Calculated properties

Task: estimate the DFT-r2SCAN result for Y₂MgIr₃Ge₄ [P4̄m2].
Answer: calculated bandgap 0.00 eV